Computed values

PrMgPdZn3 (space group R3m) by a learned potential, Reuss's bound at 300 K, on a structure that the potential relaxed and DFT didn't -> KR (300 K, MLIP) 76.8 GPa